Computed values

[PBEsol+DMFT] TiZrSi (P-62m): electronic heat capacity coefficient γ = 4.560 mJ/(mol K²)
[PBEsol+DMFT] NiNbSi (P4/nmm), (100) slab, 3.5 Å thick layer: electronic heat capacity coefficient γ = 8.931 mJ/(mol K²)
[PBEsol+DMFT] ZrNb2ReS8 (P3m1), +1.6% biaxial strain in the (0001) plane (remark: doubtful: the k-mesh, or the interpolation on it, may be too coarse): electronic heat capacity coefficient γ = 23.72 mJ/(mol K²)
[PBEsol+DMFT] CoIrSc6 (I4/mmm): electronic heat capacity coefficient γ = 37.392 mJ/(mol K²)
[PBEsol+DMFT] In2RhY (Cmcm): electronic heat capacity coefficient γ = 6.712 mJ/(mol K²)
[PBEsol+DMFT] Ni2PdRu (P4/mmm): electronic heat capacity coefficient γ = 25.412 mJ/(mol K²)
[PBEsol+DMFT] PtCo2 (Pnma): electronic heat capacity coefficient γ = 50.49 mJ/(mol K²)
[PBEsol+DMFT] Ru2MoTi3 (P4/mmm): electronic heat capacity coefficient γ = 10.392 mJ/(mol K²)
[PBEsol+DMFT] PdPt2Co (P4/mmm): electronic heat capacity coefficient γ = 45.20 mJ/(mol K²)
[PBEsol+DMFT] TiRuNiZn (Pmmm): electronic heat capacity coefficient γ = 2.244 mJ/(mol K²)
[PBEsol+DMFT] Ir8Ru (I4/mmm), -3% [100] uniaxial strain: electronic heat capacity coefficient γ = 18.468 mJ/(mol K²)
[PBEsol+DMFT] Zn4NiPtScLa (Amm2): electronic heat capacity coefficient γ = 8.912 mJ/(mol K²)
[PBEsol+DMFT] Al4CuNiIr2 (Cmmm): electronic heat capacity coefficient γ = 4.928 mJ/(mol K²)
[PBEsol+DMFT] Co3FeMn2Si6 (C2/m): electronic heat capacity coefficient γ = 20.32 mJ/(mol K²)
[PBEsol+DMFT] CaCoC (P4/nmm): electronic heat capacity coefficient γ = 3.888 mJ/(mol K²)
[PBEsol+DMFT] Ni4Pt4Co (I4/mmm): electronic heat capacity coefficient γ = 131.04 mJ/(mol K²)
[PBEsol+DMFT] V2TiCN2 (Cm): electronic heat capacity coefficient γ = 11.892 mJ/(mol K²)
[PBEsol+DMFT] Fe2TmSi2 (I4/mmm), (100) slab, 3.9 Å thick layer: electronic heat capacity coefficient γ = 60.65 mJ/(mol K²)
[PBEsol+DMFT] MoWSi2Ge2 (Cmmm): electronic heat capacity coefficient γ = 1.266 mJ/(mol K²)
[PBEsol+DMFT] RhMnHf2 (P4/mmm), (110) slab, 8.9 Å thick layer: electronic heat capacity coefficient γ = 45.68 mJ/(mol K²)
[PBEsol+DMFT] Cr6N (P-31m), in the Cr6O lattice: electronic heat capacity coefficient γ = 26.110 mJ/(mol K²)
[PBEsol+DMFT] TiHf3Sr4O11 (Pm): electronic heat capacity coefficient γ = 6.67 mJ/(mol K²)
[PBEsol+DMFT] RhMgSb (F-43m): electronic heat capacity coefficient γ = 4.233 mJ/(mol K²)
[PBEsol+DMFT] γ-TiAl (P4/mmm), +3.6% shear strain between [001] and [110]: electronic heat capacity coefficient γ = 5.794 mJ/(mol K²)
[PBEsol+DMFT] GaIn2Ti9N3 (P-3m1): electronic heat capacity coefficient γ = 44.97 mJ/(mol K²)
[PBEsol+DMFT] AuNi2CuN (P4/mmm): electronic heat capacity coefficient γ = 11.900 mJ/(mol K²)
[PBEsol+DMFT] Mn4TiSc (F-43m), under biaxial strain of -3% in the (111) plane: electronic heat capacity coefficient γ = 34.482 mJ/(mol K²)
[PBEsol+DMFT] SrNb2Pt2 (I4/mmm): electronic heat capacity coefficient γ = 13.340 mJ/(mol K²)
[PBEsol+DMFT] B2 RuV: electronic heat capacity coefficient γ = 10.050 mJ/(mol K²)
[PBEsol+DMFT] TaVP2 (P-3m1), in the VWP2 lattice: electronic heat capacity coefficient γ = 6.132 mJ/(mol K²)
[PBEsol+DMFT] RhCoH6 (R-3): electronic heat capacity coefficient γ = 0.920 mJ/(mol K²)
[PBEsol+DMFT] Sn2Ir3CoSc6 (I4mm): electronic heat capacity coefficient γ = 16.97 mJ/(mol K²)